hexagonal Ti(0001)/cubic ScAs(100) interface, coincidence cell 2 by r²SCAN+rVV10 → work per unit area to separate the interface into two free surfaces 2.83 J/m^2, shortest interatomic distance across the interface 2.62 Å, junction contact potential 0.323 eV
trigonal MgO₂H₂(0001)/trigonal MgCl₂(0001) interface by r²SCAN+rVV10 → work per unit area to separate the interface into two free surfaces 0.190 J/m^2, shortest interatomic distance across the interface 2.41 Å, interface dipole potential 0.0332 eV
LaScO₃(001) (orthorhombic perovskite type)–CuAu(101) interface by r²SCAN+rVV10 (remark: this method failed a lab check: a work of adhesion's change between two substrates) → reversible work per unit area to separate the interface into two free surfaces 1.16 J/m^2, work of adhesion (limited to the metal's work of cohesion) 1.16 J/m^2, contact angle 100 degrees
orthorhombic Fe₃Al₂Si₄(010)/fcc Th(110) interface by r²SCAN+rVV10 → work per unit area to separate the interface into two free surfaces 3.37 J/m^2, shortest interatomic distance across the interface 2.81 Å, junction contact potential 0.685 eV
AlB2-type YSi₂(10-10)/X₁-La₂SiO₅(010) interface, coincidence cell 2 by r²SCAN+rVV10 (remark: this method failed a lab check: work of separation) → work per unit area to separate the interface into two free surfaces 0.707 J/m^2
fluorite-type PtIn₂(111)/rhombohedral InSe(0001) interface by r²SCAN+rVV10 (remark: this method failed a lab check: work of separation) → work per unit area to separate the interface into two free surfaces 0.40 J/m^2
bcc Ta(100)/tetragonal Ba₂HfS₄(001) interface by r²SCAN+rVV10 (remark: this method failed a lab check: work of separation) → work per unit area to separate the interface into two free surfaces 1.34 J/m^2
tetragonal BiOBr(001)/emplectite BiCuS₂(001) interface by r²SCAN+rVV10 → work per unit area to separate the interface into two free surfaces 0.269 J/m^2, shortest interatomic distance across the interface 3.45 Å, interface dipole potential -0.00133 eV
tetragonal Sn(100)/orthorhombic CaAg(111) interface, coincidence cell 4 by r²SCAN+rVV10 → work per unit area to separate the interface into two free surfaces 1.53 J/m^2, shortest interatomic distance across the interface 2.82 Å, junction contact potential 0.917 eV
tetragonal BaMoO₄(101)/monoclinic InTaO₄(010) interface by r²SCAN+rVV10 → work per unit area to separate the interface into two free surfaces 0.75 J/m^2, shortest interatomic distance across the interface 2.21 Å, interface dipole potential -1.99 eV
tetragonal WB(001)/fcc Cu(100) interface, coincidence cell 4 by r²SCAN+rVV10 → work per unit area to separate the interface into two free surfaces 3.89 J/m^2, shortest interatomic distance across the interface 1.98 Å, junction contact potential 0.0943 eV
orthorhombic Ni₂Ge(001)/rhombohedral Ni₃Se₂(01-12) interface by r²SCAN+rVV10 → work per unit area to separate the interface into two free surfaces 1.98 J/m^2, shortest interatomic distance across the interface 2.23 Å, junction contact potential -0.30 eV
tetragonal CuAlSe₂(110)/tetragonal AlInP₂(112) [zincblende (110)] interface, coincidence cell 2 by r²SCAN+rVV10 → reversible work per unit area to separate the interface into two free surfaces 1.54 J/m^2, shortest interatomic distance across the interface 2.22 Å, interface dipole energy 0.21 eV
orthorhombic Y₃Ge₄(001)/hexagonal CaAgAs(10-10) interface by r²SCAN+rVV10 (remark: this method failed a lab check: work of separation) → work per unit area to separate the interface into two free surfaces 1.88 J/m^2
cubic Y₂Ti₂O₇(100)/orthorhombic Ag₂BaSnS₄(001) interface by r²SCAN+rVV10 → work per unit area to separate the interface into two free surfaces 0.873 J/m^2, shortest interatomic distance across the interface 2.54 Å, interface dipole potential -0.205 eV
C2/m NbTe2(20-1) on R-3m RbNdO2(0001) by r²SCAN+rVV10 (remark: this method failed a lab check: work of separation) → work per unit area to separate the interface into two free surfaces 0.406 J/m^2
cubic Fe₄N(100)/orthorhombic antiperovskite Ba₃GeO(010) interface by r²SCAN+rVV10 (remark: this method failed a lab check: work of separation) → work per unit area to separate the interface into two free surfaces 1.29 J/m^2
cubic antiperovskite Ca₃PN(110)/cubic Ge(110) interface by r²SCAN+rVV10 → work per unit area to separate the interface into two free surfaces 1.48 J/m^2, shortest interatomic distance across the interface 1.85 Å, interface dipole potential -2.55 eV
body-centered tetragonal In(101)/fcc Al(111) interface by r²SCAN+rVV10 → work per unit area to separate the interface into two free surfaces 1.18 J/m^2, shortest interatomic distance across the interface 2.86 Å, junction contact potential -0.132 eV
half-Heusler LiAlGe(100)/tetragonal BiOF(001) interface by r²SCAN+rVV10 → work per unit area to separate the interface into two free surfaces 0.90 J/m^2, shortest interatomic distance across the interface 1.83 Å
Fm-3m CsF(100) on Fm-3m GeTe(100) by r²SCAN+rVV10 → work per unit area to separate the interface into two free surfaces 0.256 J/m^2, shortest interatomic distance across the interface 3.91 Å, interface dipole potential -0.261 eV
WC-type MoP(0001)/InSe(0001) (P-6m2) interface by r²SCAN+rVV10 (remark: this method failed a lab check: work of separation) → work per unit area to separate the interface into two free surfaces 1.85 J/m^2
Cmcm TiSi2(010) on Pa-3 CuS2(100) by r²SCAN+rVV10 → work per unit area to separate the interface into two free surfaces 2.25 J/m^2, shortest interatomic distance across the interface 2.33 Å, junction contact potential -1.63 eV
rock-salt LaBi(100)/rock-salt NdSb(100) interface by r²SCAN+rVV10 → work per unit area to separate the interface into two free surfaces 1.35 J/m^2, shortest interatomic distance across the interface 3.26 Å, junction contact potential -0.213 eV
hexagonal C(0001)/tetragonal W₂B(211) interface by r²SCAN+rVV10 → work per unit area to separate the interface into two free surfaces 0.475 J/m^2, shortest interatomic distance across the interface 2.34 Å, junction contact potential -0.613 eV
chalcopyrite CuInTe₂(110)/cubic InAs(110) interface by r²SCAN+rVV10 → reversible work per unit area to separate the interface into two free surfaces 1.14 J/m^2, shortest interatomic distance across the interface 2.34 Å, interface dipole energy 0.04 eV
monoclinic Zn₃Mo₂O₉(001)/cubic ZnSe(111)A interface by r²SCAN+rVV10 → work per unit area to separate the interface into two free surfaces 0.59 J/m^2, shortest interatomic distance across the interface 2.06 Å, interface dipole potential -0.33 eV
Fm-3m PtSn2(110) on Pnma GdGaO3(001) by r²SCAN+rVV10 (remark: this method failed a lab check: work of separation) → work per unit area to separate the interface into two free surfaces 0.78 J/m^2
orthorhombic LaScO₃(100)/cubic Si(100) interface, coincidence cell 3 by r²SCAN+rVV10 → work per unit area to separate the interface into two free surfaces 1.54 J/m^2, shortest interatomic distance across the interface 1.70 Å, interface dipole potential -1.92 eV
Pm-3m TaIr3(110) on Fm-3m ZrN(100) by r²SCAN+rVV10 → work per unit area to separate the interface into two free surfaces 3.42 J/m^2, shortest interatomic distance across the interface 2.29 Å, junction contact potential 2.50 eV
rhombohedral Bi(0001)/tetragonal TaMoN(001) interface by r²SCAN+rVV10 → work per unit area to separate the interface into two free surfaces 0.753 J/m^2, shortest interatomic distance across the interface 2.95 Å, junction contact potential 1.21 eV
bcc Li(110)/orthorhombic Y₃Ge₅(010) interface, coincidence cell 2 by r²SCAN+rVV10 → work per unit area to separate the interface into two free surfaces 1.53 J/m^2, shortest interatomic distance across the interface 2.50 Å, junction contact potential -0.556 eV